Computed values

DFT-PBEsol run on LaCuGa (C2/m, No. 12) finished: lowest optical phonon at the zone centre (negative if imaginary) = 61.73 cm⁻¹, electron-phonon coupling constant λ = 0.731, electrons' mean free path at 300 K = 2.560 nm
BEEF-vdW run on SrAuSF (P4/nmm, No. 129) finished: lowest optical phonon at the zone centre (negative if imaginary) = -124.4 cm⁻¹
hybrid DFT (HSE06) run on Al7NP6 (I-4m2, No. 119) finished: lowest optical phonon at the zone centre (negative if imaginary) = 83.48 cm⁻¹
DFT-PBEsol run on CaY3Zr2N6 (C2/m, No. 12) finished: lowest optical phonon at the zone centre (negative if imaginary) = 131.6 cm⁻¹
optB88-vdW run on diphosphorus triselenide (P2Se3) (P-3m1, No. 164) finished: lowest optical phonon at the zone centre (negative if imaginary) = -35.96 cm⁻¹
r²SCAN+rVV10 run on Ti2Mo2Se5Te3 (P3m1, No. 156) finished: lowest optical phonon at the zone centre (negative if imaginary) = 13.71 cm⁻¹
DFT-PBEsol run on LuRhH6 (R-3m, No. 166) finished: lowest optical phonon at the zone centre (negative if imaginary) = 59.38 cm⁻¹
DFT-PBEsol run on Ru6GeSi2 (P-6, No. 174) finished: lowest optical phonon at the zone centre (negative if imaginary) = 96.20 cm⁻¹, resistivity from phonons at 300 K (in the basal plane) = 173.4 μΩ cm, resistivity from phonons at 300 K (along c) = 64.77 μΩ cm, electron-phonon coupling constant λ = 0.530, electrons' mean free path at 300 K = 2.102 nm